First-principles data

- GaAs0.875P0.125/Al0.375Ga0.625As0.5P0.5 on GaAs(001): HSE06 + spin-orbit coupling electron barrier from the first layer into the second 0.117 eV, hole barrier from the first layer into the second 0.339 eV, computed first layer's gap 1.401 eV, computed second layer's gap 1.857 eV
- InP/AlAs0.375Sb0.625 on InP(001): HSE06 + spin-orbit coupling electron barrier from the first layer into the second 0.625 eV, hole barrier from the first layer into the second -0.595 eV, computed first layer's gap 1.384 eV, computed second layer's gap 1.414 eV
- Si–Ge heterointerface, pseudomorphic on Si0.25Ge0.75(001): HSE06 + spin-orbit coupling electron barrier from the first layer into the second 0.728 eV, hole barrier from the first layer into the second -0.651 eV, computed first layer's gap 0.627 eV, computed second layer's gap 0.705 eV [measured: the interface of Si with Ge: conduction band offset 0.15 eV (Si's edge is the higher, 298 K, n-n heterojunction, Ge grown on cleaved Si, current-voltage), valence band offset 0.83 eV (Ge's edge is the higher, (100) face, pseudomorphic, strained Ge on Si substrate, X-ray photoelectron spectroscopy)]
- K0.5Ag0.5SbO3/NaTaO3 on SrTiO3(001): a dielectric-dependent hybrid + spin-orbit coupling (remark: this method failed a lab check: barrier for electrons) electron barrier from the first layer into the second 2.440 eV
- Al0.5In0.5As–GaSb0.5625As0.4375 heterointerface, pseudomorphic on InP(110): HSE06 + spin-orbit coupling electron barrier from the first layer into the second 0.017 eV, hole barrier from the first layer into the second -0.741 eV, computed first layer's gap 1.420 eV, computed second layer's gap 0.695 eV
- NaTaO3–Bi0.5La0.5AlO3 heterointerface, pseudomorphic on NaTaO3(001): a dielectric-dependent hybrid + spin-orbit coupling (remark: this method failed a lab check: barrier for electrons) electron barrier from the first layer into the second 0.476 eV
- Al0.75Ga0.25Sb/Al0.875Ga0.125Sb on GaSb(001): HSE06 + spin-orbit coupling electron barrier from the first layer into the second -0.014 eV, hole barrier from the first layer into the second 0.058 eV, computed first layer's gap 1.350 eV, computed second layer's gap 1.394 eV
- NaNbO3/Ca0.5Pb0.5SnO3 on SrTiO3(001): a dielectric-dependent hybrid + spin-orbit coupling (remark: this method failed a lab check: barrier for electrons) electron barrier from the first layer into the second 1.051 eV
- LaScO3–BaTiO3 heterointerface, pseudomorphic on GdScO3(001): a dielectric-dependent hybrid + spin-orbit coupling (remark: this method failed a lab check: barrier for electrons) electron barrier from the first layer into the second -2.858 eV
- CdS0.3125Se0.625Te0.0625–ZnTe heterointerface, pseudomorphic on GaSb(001): HSE06 + spin-orbit coupling electron barrier from the first layer into the second 1.315 eV, hole barrier from the first layer into the second -0.783 eV, computed first layer's gap 1.427 eV, computed second layer's gap 1.959 eV
- In0.125Ga0.875As0.8125P0.1875–Al0.625In0.375P heterointerface, pseudomorphic on GaAs(001): HSE06 + spin-orbit coupling electron barrier from the first layer into the second 0.092 eV, hole barrier from the first layer into the second 0.747 eV, computed first layer's gap 1.302 eV, computed second layer's gap 2.141 eV
- GaAs–Al0.25Ga0.75As0.875Sb0.125 heterointerface, pseudomorphic on GaAs(001): HSE06 + spin-orbit coupling electron barrier from the first layer into the second 0.207 eV, hole barrier from the first layer into the second -0.087 eV, computed first layer's gap 1.304 eV, computed second layer's gap 1.424 eV
- In0.125Al0.5625Ga0.3125Sb–Ga0.875Al0.125Sb heterointerface, pseudomorphic on GaSb(001): HSE06 + spin-orbit coupling electron barrier from the first layer into the second -0.339 eV, hole barrier from the first layer into the second -0.140 eV, computed first layer's gap 1.195 eV, computed second layer's gap 0.716 eV
- Al0.0625Ga0.9375As0.5625Sb0.4375–In0.5Al0.5As0.75Sb0.25 heterointerface, pseudomorphic on InP(001): HSE06 + spin-orbit coupling electron barrier from the first layer into the second 0.0974 eV, hole barrier from the first layer into the second 0.261 eV, computed first layer's gap 0.764 eV, computed second layer's gap 1.12 eV
- In0.5625Al0.4375As0.5625Sb0.4375–In0.6875Ga0.3125As0.5Sb0.5 heterointerface, pseudomorphic on GaSb(001): HSE06 + spin-orbit coupling electron barrier from the first layer into the second -0.430 eV, hole barrier from the first layer into the second -0.261 eV, computed first layer's gap 0.896 eV, computed second layer's gap 0.205 eV
- KNb0.5Sb0.5O3/KTaO3 on CaZrO3(001): a dielectric-dependent hybrid + spin-orbit coupling (remark: this method failed a lab check: barrier for electrons) electron barrier from the first layer into the second -0.419 eV
- NaTaO3–KNbO3 heterointerface, pseudomorphic on KNbO3(001): a dielectric-dependent hybrid + spin-orbit coupling (remark: this method failed a lab check: barrier for electrons) electron barrier from the first layer into the second -0.966 eV
- β-In0.5Al0.5GaO3–β-In0.5Al1.5O3 heterointerface, pseudomorphic on β-Al1.25In0.5Ga0.25O3(001): a dielectric-dependent hybrid + spin-orbit coupling electron barrier from the first layer into the second 0.803 eV, computed first layer's gap 4.789 eV, computed second layer's gap 6.082 eV
- In0.25Al0.1875Ga0.5625As–AlAs heterointerface, pseudomorphic on GaAs(001): HSE06 + spin-orbit coupling electron barrier from the first layer into the second 0.138 eV, hole barrier from the first layer into the second 0.569 eV, computed first layer's gap 1.26 eV, computed second layer's gap 1.97 eV
- GaAs–In0.1875Al0.5Ga0.3125As heterointerface, pseudomorphic on GaAs(110): HSE06 + spin-orbit coupling electron barrier from the first layer into the second 0.266 eV, hole barrier from the first layer into the second 0.170 eV, computed first layer's gap 1.304 eV, computed second layer's gap 1.740 eV
- Pb0.5Ba0.5SnO3–LaLuO3 heterointerface, pseudomorphic on Pb0.5Ba0.5SnO3(001): a dielectric-dependent hybrid + spin-orbit coupling (remark: this method failed a lab check: barrier for electrons) electron barrier from the first layer into the second 4.005 eV
- Sr0.5Ba0.5ZrO3–Y0.5La0.5LuO3 heterointerface, pseudomorphic on Ba0.5Sr0.5HfO3(001): a dielectric-dependent hybrid + spin-orbit coupling (remark: this method failed a lab check: barrier for electrons) electron barrier from the first layer into the second 1.72 eV
- Cd0.8125Zn0.1875Se–Cd0.5Mg0.5S0.25Se0.4375Te0.3125 heterointerface, pseudomorphic on InP(001): HSE06 + spin-orbit coupling electron barrier from the first layer into the second 0.570 eV, hole barrier from the first layer into the second -0.124 eV, computed first layer's gap 1.46 eV, computed second layer's gap 1.90 eV
- InAs–Ga0.9375In0.0625Sb heterointerface, pseudomorphic on GaSb(001): HSE06 + spin-orbit coupling electron barrier from the first layer into the second 0.824 eV, hole barrier from the first layer into the second -0.587 eV, computed first layer's gap 0.263 eV, computed second layer's gap 0.499 eV